Simulation summary

## titanium telluride Ti3Te4 (C2/m), at 4.5 GPa
PBEsol+DMFT results
γ: 20.853 mJ/(mol K²)

## Pd-Ag-Au compound Pd3Ag2Au4 (C2/m)
r2SCAN results
hull distance: 3 meV atom⁻¹
cohesive energy per atom: 3.65 eV per atom
Fermi-level density of states: 0.29 per eV per atom
bare electronic specific heat coefficient γ: 6.12 mJ/(mol K²)
ρ_calc: 14.78 g/cm3
spin-orbit-corrected formation energy per atom: -0.123 eV per atom

## Nb-Al compound Nb3Al2 (P4/mbm)
r2SCAN results
hull distance: 36 meV atom⁻¹
cohesive energy per atom: 5.63 eV per atom
Fermi-level density of states: 0.37 per eV per atom
bare electronic specific heat coefficient γ: 4.30 mJ/(mol K²)
ρ_calc: 6.46 g/cm3

## ScNbZn6 (P4/mmm)
r2SCAN results
hull distance: 58 meV atom⁻¹
cohesive energy per atom: 2.63 eV per atom
Fermi-level density of states: 0.49 per eV per atom
bare electronic specific heat coefficient γ: 9.20 mJ/(mol K²)
ρ_calc: 7.07 g/cm3

## Al2TeSe4 (I4/m)
r2SCAN+rVV10 results
S_vib(50 K): 32.9 J/(mol K)
S_vib(100 K): 89.6 J/(mol K)
S_vib(200 K): 179.2 J/(mol K)
S_vib(298 K): 240.8 J/(mol K)
S_vib(600 K): 357.0 J/(mol K)
S_vib(1000 K): 445.2 J/(mol K)

## Ti-Ga-Al compound Ti6Ga5Al (C2/m)
r2SCAN results
hull distance: 2 meV atom⁻¹
cohesive energy per atom: 4.34 eV per atom
Fermi-level density of states: 0.63 per eV per atom
bare electronic specific heat coefficient γ: 17.9 mJ/(mol K²)
ρ_calc: 5.91 g/cm3

## Sc3Sb2P (Fddd)
r2SCAN results
hull distance: 40 meV atom⁻¹
cohesive energy per atom: 4.70 eV per atom
Fermi-level density of states: 0.15 per eV per atom
bare electronic specific heat coefficient γ: 2.10 mJ/(mol K²)
ρ_calc: 4.91 g/cm3
spin-orbit-corrected formation energy per atom: -1.272 eV per atom

## Co3Sn2 with Au on 1 of 12 Co sites
r2SCAN results
volumetric change from elements to compound: -11.0 %
enthalpy of formation from the elements: 0.0343 eV/atom
decomposition energy (compound minus competing phases): 0.067 eV/atom

## sodium manganese chromium telluride Na3Mn2CrTe6 (C2/m)
r2SCAN+rVV10 results
hull distance: 25 meV atom⁻¹
cohesive energy per atom: 3.14 eV per atom
Fermi-level density of states: 0.34 per eV per atom
bare electronic specific heat coefficient γ: 9.7 mJ/(mol K²)
ρ_calc: 5.23 g/cm3
spin-orbit-corrected formation energy per atom: -0.714 eV per atom

## BiCo2BP2O10 (P21/m)
r2SCAN+U results
heat capacity at constant volume (50 K): 37 J/(mol K)
heat capacity at constant volume (100 K): 102 J/(mol K)
heat capacity at constant volume (200 K): 198 J/(mol K)
heat capacity at constant volume (298 K): 259 J/(mol K)
heat capacity at constant volume (600 K): 346 J/(mol K)
heat capacity at constant volume (1000 K): 378 J/(mol K)

## L21 TiCo2Al, +1% uniaxial strain along [001]
PBEsol+DMFT results
γ: 17.116 mJ/(mol K²)

## barium copper gold germanide BaCuAuGe2 (I-4m2)
r2SCAN results
hull distance: 52 meV atom⁻¹
cohesive energy per atom: 3.85 eV per atom
Fermi-level density of states: 0.35 per eV per atom
bare electronic specific heat coefficient γ: 4.10 mJ/(mol K²)
ρ_calc: 8.39 g/cm3
spin-orbit-corrected formation energy per atom: -0.429 eV per atom

## Pr-Pt-In compound Pr2Pt2In (P4/mbm)
r2SCAN results
remark: 4f levels left out
hull distance: 33 meV atom⁻¹
Fermi-level density of states: 0.61 per eV per atom
bare electronic specific heat coefficient γ: 7.25 mJ/(mol K²)
ρ_calc: 10.78 g/cm3
spin-orbit-corrected formation energy per atom: -1.074 eV per atom

## Ba2Pd8As (Amm2)
r2SCAN results
hull distance: 0.0 meV atom⁻¹
cohesive energy per atom: 4.17 eV per atom
Fermi-level density of states: 0.46 per eV per atom
bare electronic specific heat coefficient γ: 11.9 mJ/(mol K²)
ρ_calc: 9.10 g/cm3

## In4SbTe3 (I4/mmm)
r2SCAN+rVV10, harmonic, at constant volume results
r2SCAN harmonic phonon heat capacity at 298 K: 196.8 J/(mol K)

## Ba2Fe2O5 (dibarium ferrite) (Imma)
r2SCAN+U results
S_vib(50 K): 18.0 J/(mol K)
S_vib(100 K): 63.9 J/(mol K)
S_vib(200 K): 154.8 J/(mol K)
S_vib(298 K): 224.1 J/(mol K)
S_vib(600 K): 366.3 J/(mol K)
S_vib(1000 K): 477.9 J/(mol K)